DFT results

formula, symmetry, case, functional, remark, result
triclinic Bi₄Ta₂O₁₁, P1̄, "interstitial H atom (Hᵢ), in the growth limit that most favours this defect", r2SCAN with HSE06 band edges, -, formation energy for EF in the middle of the band gap 0.20 eV
monoclinic Pd₃Au₂In₂, C2/m, -, r²SCAN, -, mean atomic volume 17.2 A^3/atom
hexagonal Ti₂Ga, P6₃/mmc, -, rev-vdW-DF2, -, Ti spin moment 0.00 Bohr magnetons
orthorhombic ScMgCo, Cmcm, -, r²SCAN, -, bulk modulus B0 61 GPa
triclinic Ru₂As₂TeSe, P1̄, in the unit cell of Fe₂As₂TeSe, revM11, -, computed VBM–CBM gap 6.35 eV
NdPO4, P21/c, -, BLYP, 4f levels left out, computed direct band gap 5.61 eV
chalcopyrite zinc germanium diarsenide, -, C at the As position (C_As), r2SCAN with HSE06 band edges, -, ε(0/-) − Ev 0.01 eV; Ec − ε(0/-) 1.02 eV
CsCeFeSe3, Cmcm, -, r2SCAN+rVV10, -, local magnetic moment on Ce -0.84 Bohr magnetons; local magnetic moment on Fe 3.32 Bohr magnetons
CrSbO5, C2/c, -, r2SCAN+U, -, average atomic basin volume of chromium from Bader analysis 7.6 Å³; average atomic basin volume of antimony from Bader analysis 9.0 Å³; average atomic basin volume of oxygen from Bader analysis 15.7 Å³
Ba3SrCu, P21/m, -, r²SCAN, -, mean atomic volume 50.3 A^3/atom
CrTiAsO6, P-31c, -, r2SCAN+U, -, mean Bader effective charge QB of Cr 1.98 e; mean Bader effective charge QB of Ti 2.39 e; mean Bader effective charge QB of As 2.89 e; mean Bader effective charge QB of O -1.21 e
SrMg2Se4, Immm, -, HSE, -, computed VBM–CBM gap 2.09 eV
tetragonal CaZr(AsO₄)(PO₄), I4̄m2, -, "r2SCAN+U, scaled to measurement", -, r2SCAN+U-derived photon energy of Mn(II) emission 2.54 eV
cubic Ti₃SnO₈, P4̄3m, in the unit cell of Zr₃SnO₈, HSE12s+SOC, -, lowest zone-centre optic mode frequency (negative when imaginary) -238.3 cm^-1
hexagonal disodium diselenide (Na₂Se₂), P6₃/mmc, 300 K, r2SCAN+rVV10, -, κph 1.3 W/m·K; kL (no isotope scattering) 1.3 W/m·K; phonon thermal conductivity for a grain size of 100 nm 1.1 W/m·K; lattice thermal diffusivity (D_lat) 0.82 mm²/s; CV/V 1.61 MJ/(m³ K); heat-capacity-weighted relative anharmonic linewidth (% of phonon frequency) 6.9
rhombohedral CaYAsS, R3m, -, HLE16, -, me* 0.43 m0